DFT results

* tetragonal TiIrRhAl (No. 119): HSE06 hybrid DFT elastic stiffness coefficient c13 166.1 GPa, elastic stiffness coefficient c33 388.6 GPa, elastic stiffness coefficient c44 131.7 GPa, isotropic Poisson ratio (VRH) 0.269, speed of sound (longitudinal, polycrystalline) 6.157 km s⁻¹, polycrystalline shear wave velocity 3.462 km s⁻¹